First-principles data

As4 Mn3 Rb2 Sn1 in C222 / r2SCAN+rVV10 / formation energy: -0.5 eV/atom
double perovskite Sr2FeSbO6 in P2_1/c / r2SCAN+U / calculated least direct gap: 2.49 eV
Mg1 O8 Pd1 S2 in P2_1/c / r2SCAN, of the electrons alone, at long wavelengths / refractive index: 1.810 / birefringence: 0.329
ordered SnS0.25Se0.5Te0.25 in Pmmm / DFT (LDA) (remark: doubtful) / shear modulus (Hill average): 27.98 GPa / Young's modulus (Hill average): 72.38 GPa / Poisson's ratio (Hill average): 0.293 / longitudinal speed of sound in a polycrystal: 3.897 km/s / transverse speed of sound in a polycrystal: 2.108 km/s / elastic Debye temperature: 236.1 K
ordered Na0.5Li1.5ZnCl4 in P1 / r2SCAN+rVV10 / formation energy: -1.8 eV/atom
F4 Li1 Y1 in I4_1/a / r2SCAN0 / calculated band gap: 11.7 eV [measured: band gap = 10.3 eV (scheelite, single crystal)]
KTaB2O6 in Pmc21 / DFT-r2SCAN / magnetic moment: 0.0 μB/atom
Ag2 Pb1 S2 in P-3m1 / DFT-PBEsol / lowest optical phonon at the zone centre (negative if imaginary): 49.27 cm⁻¹
Cu1 Mg1 Sn1 in F-43m / DFT (LDA) / density of states within about 0.2 eV of the Fermi level: 0.332 states/eV per atom / mean Fermi velocity: 10.13 10⁵ m/s
B2 Li7 in P-3m1 / PBEsol with the coupling to phonons / Sommerfeld coefficient γ: 11.14 mJ/(mol K²)
TlZnAsS3 in Cmce / DFT-HSE06 / calculated band gap: 2.6 eV
Li8 O6 Sn1 in R-3 / r2SCAN+rVV10 / calculated band gap: 4.9 eV